Computed values

At the PBEsol level, BaMnBi2O8 (space group C2/m) shows a unit cell volume (Z = 2) of 367.5 Å³.